compound & space group & method & result \\
\hline
holmium cobalt silicide (HoCoSi) & Pnma & revTPSS & unit-cell volume 188.9 Å³; number of atoms in the cell 12; volume per atom 15.74 Å³ \\
Ga4AlN2As3 & R3m & r2SCAN+SOC & cell volume (hexagonal axes) 537.3 Å³; number of atoms in the cell 30 \\
niobium manganese germanide (NbMn2Ge2) & I4/mmm & r2SCAN & cell volume 150.2 Å³; number of formula units Z 2 \\
Sr-Au-Sn compound SrAu2Sn & R-3m & r2SCAN & unit-cell volume (hexagonal axes) 307.7 Å³; number of atoms in the cell 12 \\
Re4STe7 & Cm & rev-vdW-DF2 & unit cell volume 577.6 Å³; number of formula units Z 2; volume per atom 24.07 Å³ \\
TiNb2C3 & Immm & r2SCAN & cell volume V (12 atoms) 130.8 Å³ \\
C3Se8 & P-1 & HSE06+D3 & conventional cell volume 557.0 Å³; number of atoms in the cell 22 \\
ordered Ti2Mo0.5W0.5Al3 & C2/m & PBEsol & cell volume V 369.1 Å³; number of atoms in the cell 24 \\
ZnGeAs2 (zinc germanium diarsenide) & R3m & PBE+D3(BJ) & cell volume (hexagonal axes) 275.9 Å³; number of formula units Z 3 \\
Pb3YTe4 & Cmmm & r2SCAN & volume of the unit cell (16 atoms) 549.6 Å³ \\
Ge2SiN4 & R3m & SevenNet-0 (machine-learned potential) & unit cell volume (hexagonal axes, 42 atoms) 404.6 Å³ \\
WO3 & Fd-3m & r2SCAN+U & unit-cell volume (Z = 16) 1076 Å³ \\
SiO2 & Fd-3m & LDA & volume of the conventional unit cell (24 atoms) 409.5 Å³; volume per atom 17.06 Å³ \\
HfTiZr4Ga4 & P4/m & PET-OMat-S (machine-learned potential) & conventional cell volume 195.2 Å³; number of formula units Z 1 \\
yttrium copper palladium oxide (Y2CuPdO6) & P2_1/c & r2SCAN & cell volume 226.6 Å³; number of formula units Z 2; volume per atom 11.33 Å³ \\
Li2FCl & P4/mmm & PBEsol & unit cell volume (Z = 1) 50.62 Å³ \\